Simulation summary

compound, symmetry, method, result
RuCuAl4, P4/mmm, PBEsol, volume of the conventional unit cell 98.17 Å³; number of atoms in the cell 6
monoclinic Li4Ti5O12, "C2/c, No. 15", r2SCAN, volume of the unit cell 870.2 Å³; number of formula units Z 4
elpasolite Rb2KBiF6, -, PBE, volume of the unit cell 900.8 Å³; number of atoms in the cell 40; volume per atom 22.52 Å³
rhombohedral PbSiS3, "R3c, No. 161", PBEsol, cell volume V (hexagonal axes) 801.3 Å³; number of formula units Z 6
NiAs-type AuSn, -, LDA, volume of the unit cell 87.51 Å³; number of atoms in the cell 4
rhombohedral Na3SbTeSe3, "R3m, No. 160", r²SCAN+rVV10, "unit-cell volume (hexagonal axes, 24 atoms) 655.9 Å³"
rutile hafnium oxide, -, PBEsol, unit cell volume 74.85 Å³; number of formula units Z 2; volume per atom 12.47 Å³
monoclinic nickel tungstate (NiWO4), "P2/c, No. 13", PET-OMat-S (machine-learned potential), unit cell volume (12 atoms) 134.6 Å³